Calculated properties

[r²SCAN+rVV10] Ta7S12 (space group C2/m, monoclinic): monolayer ionization potential = 6.04 eV, vacuum level difference across the freestanding monolayer = 0.00 eV, calculated bulk-to-monolayer band-gap widening = 0.00 eV, net sheet magnetisation of a free-standing layer = 1.8 μB per nm², E_exf = 27.1 meV/Å^2